Calculated properties

With r2SCAN, we obtain for CaY2Cu3 [P4/mmm, No. 123] a reflectance dip wavelength of 440 nm and a reflectivity at the dip of 31 %.

Calculations on Sc6SiS4 [Cmcm, No. 63] with r2SCAN yield a reflectance dip wavelength of 530 nm and a reflectivity at the dip of 36 %.

With r2SCAN, we obtain for ZrNb3C4 [R-3m, No. 166] a reflectance dip wavelength of 490 nm and a reflectivity at the dip of 31 %.

Calculations on YScCu4 [F-43m, No. 216] with r2SCAN yield a reflectance dip wavelength of 480 nm and a reflectivity at the dip of 47 %.